Calculated properties

* rhombohedral PdRuO2 (R-3m, #166): PET-OMAD-S (machine-learned potential) volume of the unit cell (hexagonal axes) 133.3 Å³, number of formula units Z 3
* InBP2 (R3m): r²SCAN conventional cell volume (hexagonal axes, 12 atoms) 219.2 Å³
* monoclinic Ta2NbSi6 (C2/m, #12): GGA-PBE unit cell volume 266.0 Å³, number of atoms in the cell 18
* orthorhombic VNbTi2Si8 (C222, #21): GGA-PBEsol unit cell volume 327.6 Å³, number of formula units Z 2, volume per atom 13.65 Å³
* tetragonal Ba2GeO4 (I4/mmm, #139): r²SCAN volume of the conventional unit cell 208.0 Å³, number of atoms in the cell 14, volume per atom 14.86 Å³
* rhombohedral TiHfC2 (R-3m, #166): r2SCAN+rVV10 unit cell volume (hexagonal axes) 135.2 Å³, number of formula units Z 3
* orthorhombic Cd4NiEu (Cmcm, #63): PBE+U unit-cell volume 561.4 Å³, number of formula units Z 4, volume per atom 23.39 Å³
* monoclinic NbMg2N3 (C2/c, #15): HSE volume of the conventional unit cell (24 atoms) 292.3 Å³
* tetragonal NbYBa2O6 (I4/m, #87): r²SCAN unit cell volume 301.8 Å³, number of atoms in the cell 20
* orthorhombic InAl2Co3Ir3Sc3 (Imm2, #44): r2SCAN+rVV10 conventional cell volume 348.0 Å³, number of formula units Z 2
* Ag2Ba2CoO2Se2 (I4/mmm): r²SCAN cell volume 361.6 Å³, number of formula units Z 2
* K2TlBi2F10 (P21/c): r²SCAN conventional cell volume 1006 Å³, number of atoms in the cell 60